Computed values

Crystal & Space group & Functional & Plasma frequency [eV] & Rms Fermi velocity [×10⁵ m/s] & Resistivity times mean free path [×10⁻¹⁶ Ω m²] & Lowest plasma frequency [eV] & Highest plasma frequency [eV] & Resistivity times mean free path along best axis [×10⁻¹⁶ Ω m²] \\
\hline
Cu2AsTeSe2 & Cmc21 & r2SCAN meta-GGA & 2.23 & 2.93 & 29.9 & 1.91 & 2.73 & 21.1 \\